DFT results

CsSrCO3F (P-6m2, no. 187) (+0.75% biaxial strain in the (11-20) plane) was studied in GAM, where its theoretical energy gap equals 4.05 eV.
MgAg5Sb (P4/mmm, no. 123) was studied in r2SCAN, where its V/N equals 19.9 Å^3/atom.